Simulation summary

crystal	space group	system	theory	remark	result
HfSe2 (hafnium diselenide)	R-3m, #166	at 1 gigapascals	rev-vdW-DF2	-	lowest optical phonon at the zone centre (negative if imaginary) 92.34 cm⁻¹
InSiTe3	P-31m, #162	-0.8% strain applied along the [1-100] axis	HSE06+D3	-	lowest optical phonon at the zone centre (negative if imaginary) 34.19 cm⁻¹
SrClI	Pnma	-	rVV10	-	lowest optical phonon at the zone centre (negative if imaginary) 60.77 cm⁻¹
Ti2CAs	R3m, #160	-	GGA-PBEsol	-	lowest optical phonon at the zone centre (negative if imaginary) 153.1 cm⁻¹; resistivity from phonons at 300 K (in the basal plane) 27.57 μΩ cm; resistivity from phonons at 300 K (along c) 20.89 μΩ cm; electron-phonon coupling constant λ 0.512; electrons' mean free path at 300 K 4.330 nm
ScAlSi	P-62m, #189	-	GGA-PBEsol	-	lowest optical phonon at the zone centre (negative if imaginary) 160.9 cm⁻¹; resistivity from phonons at 300 K (in the basal plane) 72.98 μΩ cm; resistivity from phonons at 300 K (along c) 44.56 μΩ cm; electron-phonon coupling constant λ 0.328; electrons' mean free path at 300 K 5.875 nm
CdGaBiTe	R3m	-	r²SCAN	metallic, and in good metals electrons carry most of the heat; the lattice part leaves out scattering by electrons, so may be too high	lowest optical phonon at the zone centre (negative if imaginary) 30.10 cm⁻¹; mean lattice thermal conductivity at 300 K 6.698 W/(m K); lattice thermal conductivity across the c axis at 300 K 6.832 W/(m K); lattice thermal conductivity along the c axis at 300 K 6.430 W/(m K); mean lattice thermal conductivity at 300 K with a single isotope of each element 6.800 W/(m K)
B2NP	P3m1, #156	biaxial ε∥ = +2%, (10-10) plane	GGA-PBEsol	-	lowest optical phonon at the zone centre (negative if imaginary) 272.9 cm⁻¹
Ga5Al2P3Sb4	R3m, #160	biaxial ε∥ = -1.5%, (0001) plane	GGA-PBEsol	-	lowest optical phonon at the zone centre (negative if imaginary) 28.56 cm⁻¹